VMo2 (space group Cmcm) by DFT-r2SCAN => interband ε2 (0.5 eV) 55, interband ε2 (0.75 eV) 41, interband ε2 (1 eV) 40, interband ε2 (1.25 eV) 39, interband ε2 (1.5 eV) 34, interband ε2 (2 eV) 28
Cu7In (space group Fm-3m) by DFT-r2SCAN => volume 13 Å³/atom
GdSCl (space group P21/c) by r2SCAN+rVV10 => band centre from the valence band top (filled shells, Cl 3p) -3.13 eV
ScNiRhPt (space group Pmmm) by DFT-r2SCAN => field gradient Vzz (Sc) -0.80 ×10²¹ V/m², field gradient's asymmetry (Sc) 0.62, quadrupole coupling size (Sc) 4.25 MHz, highest NQR line (Sc) 0.874 MHz, field gradient Vzz (Ni) -1.32 ×10²¹ V/m², field gradient's asymmetry (Ni) 0.86